Calculations on Mg2Rh3Ga5 [C2/c] with r2SCAN yield a N(EF) of 0.36 per eV per atom.
Calculations on MgCd3O4 [P-43m] (+1.5% uniaxial strain along [110], other dimensions held) with HSE12 yield a lowest ω_opt(Γ) (< 0 if imaginary) of 89.92 cm^-1.
Calculations on Li4MnWO6 [C2, No. 5] with HSE06 yield a calculated minimum direct energy gap of 2.83 eV and a calculated band-gap energy (incl. SOC) of 2.56 eV.
With HSE06, we obtain for AcAg2BSe2S2 [C2, No. 5] (remark: doubtful) a ΔH_mix relative to AcAg2BS4 (I222) and AcAg2BSe4 (I222) of 4.079 meV per atom.
Calculations on rhombohedral Ni3Se2(11-20) deposited on rhombohedral LaSb5O12(10-14), lattice match 2 with r2SCAN+rVV10 with HSE06 band edges (remark: this method failed a lab check: a barrier's change between two metals on one substrate) yield an n-type Schottky barrier of 1.68 eV and a p-type Schottky barrier of 3.03 eV.
Calculations on the Sn self-interstitial in Ca2SnO4 (calcium orthostannate) [Pbam, No. 55] with r2SCAN with HSE06 band edges (remark: further charges may be stable) yield a number of unpaired electrons in the -2 charge state of 0.00.
With r2SCAN shifted to the HSE06 gap, we obtain for LiSrRuF6 [P312, No. 149] an index of refraction at 589 nm for light polarized perpendicular to the c-axis of 1.53 and a real part of the refractive index for E ∥ c at 589 nm of 1.52.
With r2SCAN+U, we obtain for Sr4NiTaO8 [Cmmm] a shear modulus of 55 GPa and an elastic modulus of 144 GPa.
Calculations on electrons in Sr2TeS [R-3m] with HSE06 with spin–orbit coupling yield a 900 K Seebeck coefficient when doped to 1e+18 carriers per cubic centimeter of -630 uV/K, a 900 K Seebeck coefficient when doped to 1e+19 carriers per cubic centimeter of -432 uV/K, a 900 K Seebeck coefficient when doped to 1e+20 carriers per cubic centimeter of -239 uV/K and a 900 K Seebeck coefficient when doped to 1e+21 carriers per cubic centimeter of -85 uV/K.
With r2SCAN, we obtain for Y5AuAl4 [P4/mmm] a N(EF) of 0.49 per eV per atom.
With r2SCAN+rVV10, we obtain for rhombohedral NiS(11-20)/monoclinic Y2SiO5(20-1) (remark: this method failed a lab check: work of separation) an interface separation energy of 0.671 J/m².
With r2SCAN, we obtain for Rh3CuB2 [Ibam, No. 72] an imaginary dielectric function ε2 (interband only) at 0.5 eV of 63, an imaginary dielectric function ε2 (interband only) at 0.75 eV of 34, an imaginary dielectric function ε2 (interband only) at 1 eV of 36, an imaginary dielectric function ε2 (interband only) at 1.25 eV of 33, an imaginary dielectric function ε2 (interband only) at 1.5 eV of 25 and an imaginary dielectric function ε2 (interband only) at 2 eV of 18.
Calculations on TiNb5W2Al4 [I4mm, No. 107] (+1.2% shear strain between [110] and [001]) with PBEsol yield a lowest ω_opt(Γ) (< 0 if imaginary) of 43.88 cm^-1.
With r2SCAN, we obtain for MgNi4Sn5 [C2/m, No. 12] a R at λ = 450 nm of 46 %, a R at λ = 550 nm of 58 %, a R at λ = 633 nm of 61 % and a R at λ = 650 nm of 61 %.
With PBEsol, we obtain for Ti3TaAl2N2 [P3m1] a compression modulus of 179 GPa.
Calculations on SrTb2S4 [Pnma, No. 62] with r2SCAN yield a dimensionless Fröhlich coupling strength for electrons of 1.86, a binding energy of the electron polaron of 64 meV, an e⁻ polaron eff. mass of 0.78 m₀, a dimensionless Fröhlich hole–phonon coupling constant of 2.57, a binding energy of the hole polaron of 92 meV and an average LO phonon energy of 34 meV.
With MACE-MPA-0 (machine-learned potential), we obtain for SnCu3O4 [Pc, No. 7] (remark: doubtful: it relaxed to a cell whose proportions differ from the given one's by over 8%) a formation energy of -0.83 eV/atom.
Calculations on a H interstitial defect in Zn2Be8PoTe9 [P1, No. 1] with the study of a defect (r2SCAN+rVV10, against HSE06's band edges) yield an energy of formation of the defect with the Fermi energy at the gap centre, in the growth limit that favours it of 1.61 eV.
With PBEsol, we obtain for Cu2S3 [Fdd2, No. 43] a G_VRH of 27.04 GPa, a polycrystalline Young's modulus (Hill) of 73.42 GPa, a Poisson's ratio (Hill) of 0.358, a polycrystalline longitudinal sound velocity of 5.360 km s⁻¹ and a polycrystalline transverse sound velocity of 2.521 km s⁻¹.
With r2SCAN, we obtain for a neutral Pt-site vacancy (site 3 of 4) in Sc2TiPt9 [P4/mmm, No. 123] (24-atom cell, from the pure elements) an E_form of 2.25 eV.
With HSE06, we obtain for Zr2TiSb [P4/mmm, No. 123] an average DOS within approximately ±0.2 eV of the Fermi level of 0.811 states/eV per atom and a mean Fermi velocity ⟨vF⟩ of 3.787 10⁵ m/s.
Calculations on YW3B4 [Pmm2, No. 25] with r2SCAN yield a N_4d(EF) of Y in states/(eV·Y atom) of 0.39, a N_5d(EF) of W in states/(eV·W atom) of 0.50 and a N_2p(EF) of B in states/(eV·B atom) of 0.11.
Calculations on LiSbS2 [C2/c] with r2SCAN with spin–orbit coupling (remark: The undoped crystal's own electrons and holes change the coefficient by 10 μV/K or more up to 10¹⁸ per cm³ at 600 K and up to 10¹⁹ at 900 K, and the second set's often at heavier doping and lower temperature too. Those values hang on the gap, and on giving electrons and holes the same relaxation time. r2SCAN usually makes a gap too narrow. HSE06 gives these bands a gap of 0.92 eV) yield an intrinsic Seebeck coefficient at room temperature with DOS scattering of 822 uV/K, an intrinsic Seebeck coefficient at 600 K with DOS scattering of 422 uV/K and an intrinsic Seebeck coefficient at 900 K with DOS scattering of 273 uV/K.
With r2SCAN, we obtain for ScCuGa2 [Cmcm] a mean net atomic charge of Sc from Bader analysis of 1.56 e, a mean net atomic charge of Cu from Bader analysis of -0.74 e and a mean net atomic charge of Ga from Bader analysis of -0.41 e.
With r2SCAN, we obtain for TlSO3Cl [R-3m] a conduction-band effective mass of 1.50 m₀.
With r2SCAN+rVV10, we obtain for LiEuSb [Pnma, No. 62] a volume dependence of the magnetic moment, ∂ln m/∂ln V of -0.01 and a bulk modulus of 38.5 GPa.
With r2SCAN, we obtain for K2Be(SeO4)2·2H2O(100) surface [P2_1/c, No. 14] (terminated by O over O and H, from the bulk band edges) a surface electron affinity (EA) of 2.78 eV.
Calculations on SrPt2SnSb [P4/nmm, No. 129] with r2SCAN yield a bare plasma frequency ωpl of 4.83 eV, a root-mean-square Fermi velocity of 6.85 ×10⁵ m/s, a ρλ of 15.5 ×10⁻¹⁶ Ω m², a ħω_p,min of 4.19 eV, a max. plasma freq. of 5.13 eV and a ρλ along the most favorable axis of 13.3 ×10⁻¹⁶ Ω m².
With r2SCAN with HSE06 band edges, we obtain for a S-site vacancy in MgBe2S3 [Cc, No. 9] (site 4a at 0.36 0.23 0.63) (remark: further charges may be stable) an ε(2+/1+) − Ev of 2.20 eV, an Ec − ε(2+/1+) of 1.92 eV, an ε(1+/0) − Ev of 2.57 eV and an Ec − ε(1+/0) of 1.55 eV.
With r2SCAN+U and HSE06, we obtain for V3Si2O8 [Pc, No. 7] a frequency of the most intense IR-active phonon of 861 cm^-1, an infrared intensity IIR of the strongest IR-active phonon of 1754 km/mol, a ΣI_IR of 15741 km/mol and a max. polar LO freq. of 1060 cm^-1.
With r2SCAN, we obtain for LiCuPdO4 [Imma] an electron DOS mass mde of 4.7 m₀, a 300 K effective density of conduction-band states NC of 2.5e+20 cm^-3, an energy of the next same-spin conduction band above the lowest conduction band of 0.00 eV, a mh of 2.1 m₀, a mdh* of 3.9 m₀ and a Nv at room temperature of 2e+20 cm^-3.
Calculations on WNi3Pt4 [I4/mmm, No. 139] with r2SCAN yield a N(EF) of 0.99 per eV per atom.